{"compound": "monoclinic AgCo₄MnTe₅Se₃", "space_group": "Cm", "method": "r²SCAN", "D_calc [g/cm³]": 6.968, "average nearest-neighbor distance ⟨d_NN⟩ [Å]": 2.470, "unit-cell parameter a [Å]": 13.06, "b [Å]": 7.422, "unit-cell edge length c [Å]": 7.660, "∠(a, c) of the conventional cell [deg]": 125.2}
{"compound": "Se-As-Te glass (22 at.% As and 17 at.% Te, balance Se)", "method": "r2SCAN+rVV10", "remark": "a learned potential made the glass", "material density [g/cm³]": 4.68}
{"compound": "rhombohedral ZnZrF₆", "space_group": "R-3", "method": "r²SCAN", "D_calc [g/cm³]": 3.784, "average nearest-neighbor distance ⟨d_NN⟩ [Å]": 2.016, "unit-cell parameter a [Å]": 5.416, "unit-cell edge length c [Å]": 14.02, "average of the 6 shortest interatomic distances from the Zr site [Å]": 2.016}
{"compound": "orthorhombic Hf₁₆Al₃₁", "space_group": "Amm2", "system": "no spin", "method": "r²SCAN", "D_calc [g/cm³]": 7.52, "cohesive energy of the solid [eV/atom]": 5.02, "total density of states (TDOS) at E_F [per eV per atom]": 0.441}
{"compound": "AgTiF6", "space_group": "P-1", "method": "r²SCAN", "D_calc [g/cm³]": 4.04, "formation energy with respect to competing phases [meV atom⁻¹]": -6, "cohesive energy of the solid [eV/atom]": 4.37}
{"compound": "hexagonal Cd₂TaAlB₈", "space_group": "P6/mmm", "method": "r²SCAN", "D_calc [g/cm³]": 7.089, "average nearest-neighbor distance ⟨d_NN⟩ [Å]": 2.029, "unit-cell parameter a [Å]": 3.057}
{"compound": "rhombohedral CsLiSi₂Te₃", "space_group": "R3", "method": "GGA-PBEsol", "D_calc [g/cm³]": 4.04, "formation energy with respect to competing phases [meV atom⁻¹]": 250}
{"compound": "amorphous In61Sn39 oxide", "method": "r2SCAN+rVV10", "remark": "a learned potential made the glass", "material density [g/cm³]": 6.852, "Young's modulus [GPa]": 121.102, "mean coordination of the cations": 5.796, "average bond length [Å]": 2.125, "formation energy per atom [eV/atom]": -1.792}
{"compound": "Ti6Mn9BeGa2", "space_group": "C2", "method": "r²SCAN", "D_calc [g/cm³]": 5.93, "cohesive energy of the solid [eV/atom]": 3.87, "total density of states (TDOS) at E_F [per eV per atom]": 0.80}
{"compound": "K2ZrO3", "space_group": "Pnma", "method": "r²SCAN", "D_calc [g/cm³]": 3.38, "formation energy with respect to competing phases [meV atom⁻¹]": 6, "cohesive energy of the solid [eV/atom]": 5.33, "experiment": "density 3.3 g/cm³ (single crystal, X-ray density, X-ray diffraction)"}
{"compound": "monoclinic YWN₃", "space_group": "C2/c", "method": "r²SCAN", "D_calc [g/cm³]": 6.88, "formation energy with respect to competing phases [meV atom⁻¹]": 16, "cohesive energy of the solid [eV/atom]": 6.49}
{"compound": "monoclinic LiPbF₅", "space_group": "C2/c", "method": "r²SCAN", "D_calc [g/cm³]": 4.81, "formation energy with respect to competing phases [meV atom⁻¹]": 35, "cohesive energy of the solid [eV/atom]": 3.65}
{"compound": "tetragonal ordered LuI₀.₅Br₂.₅", "space_group": "P4₃22", "method": "r²SCAN", "D_calc [g/cm³]": 3.77, "formation energy with respect to competing phases [meV atom⁻¹]": 22, "cohesive energy of the solid [eV/atom]": 4.05}
{"compound": "glassy Fe-Hf-B (19 at.% Hf and 17 at.% B, balance Fe)", "method": "r²SCAN", "remark": "a learned potential made the glass", "material density [g/cm³]": 9.54}
{"compound": "zinc aluminum tin oxide glass (Zn₀.₄₈Al₀.₃₈Sn₀.₁₄O₁.₃₃)", "method": "r2SCAN+rVV10", "remark": "a learned potential made the glass", "material density [g/cm³]": 4.889, "Young's modulus [GPa]": 118.022, "mean coordination of the cations": 4.583, "average bond length [Å]": 1.937, "formation energy per atom [eV/atom]": -2.264}
{"compound": "Ti-Ta-O glass (cation ratio Ti:Ta = 89:11)", "method": "r2SCAN+rVV10", "remark": "a learned potential made the glass", "material density [g/cm³]": 4.49}